r2SCAN+rVV10 predicts that hexagonal TaSi2(0001) deposited on tetragonal Cr5B3(101) has a work of separation of 4.85 J/m², a shortest distance across of 2.08 Å and a contact potential of -0.207 eV.
r2SCAN+rVV10 predicts that stannite Ag2ZnSnS4(001) deposited on tetragonal Sr2ZnN2(001) has a work of separation of 1.06 J/m², a shortest distance across of 2.17 Å and an interface dipole of 2.24 eV.
r2SCAN+rVV10 predicts that tetragonal PrOCl(001) deposited on tetragonal Pb2ZrTiO6(110) [perovskite (100)] has a work of separation of 0.623 J/m², a shortest distance across of 2.72 Å and an interface dipole of -0.510 eV.
r2SCAN+rVV10 predicts that orthorhombic Zr3AlN(001) deposited on tetragonal Nb5Te4(100) has a work of separation of 1.23 J/m², a shortest distance across of 2.62 Å and a contact potential of -0.0436 eV.